DFT results

BLYP predicts that NdScO3 [Pnma] has a volume of the unit cell of 272.2 Å³ and a number of atoms in the cell of 20.
r2SCAN meta-GGA gives Ca2Zn [I4/mcm] a volume of the unit cell of 372.0 Å³ and a number of atoms in the cell of 12.
r2SCAN meta-GGA predicts that MgAu4Sn5 [Cm] has a volume of the unit cell (Z = 2) of 470.6 Å³.
SCAN predicts that KCdCO3Cl [P-6m2] has a volume of the unit cell of 113.7 Å³, a number of formula units Z of 1 and a volume per atom of 16.24 Å³.